compound, space group, case, theory, remark, result
CsK₃H₄S₂Se₂, No. 1, -, HSE06 hybrid DFT, -, median energy of optical transitions 8.845 eV
cubic potassium tantalate, -, -, HSE06 hybrid DFT, doubtful: two programs disagree under PBEsol, median energy of optical transitions 9.448 eV
PbGe₃Te₄, No. 160, under an applied pressure of 3 GPa, QSGW+BSE, -, median energy of optical transitions 1.899 eV
PbN₃Br, No. 11, -, G0W0+BSE, -, median energy of optical transitions 5.690 eV
orthorhombic silicon disulfide, No. 72, -4.5% (010) biaxial strain, rev-vdW-DF2, -, median energy of optical transitions 7.042 eV; strain-induced change in total energy 20.31 meV atom⁻¹; half-trace of the in-plane stress tensor (compression negative) -3.001 GPa
CN₂OSe₂, No. 19, -, rev-vdW-DF2, -, median energy of optical transitions 4.908 eV
InSnO₃, No. 162, "(0001) biaxial strain, ε∥ = -2.4%, ε⊥ = 0", DFT (PBEsol), -, median energy of optical transitions 6.160 eV; strain-induced change in total energy 15.28 meV atom⁻¹; half-trace of the in-plane stress tensor (compression negative) -6.037 GPa
Mg2PN3, Cmc21, -, r2SCAN+rVV10, -, median energy of optical transitions 9.893 eV